Simulation summary

Within DFT (PBEsol), Ni₂AsBi (P6̄m2, hexagonal) is found to have a unit cell volume (Z = 1) of 65.51 Å³.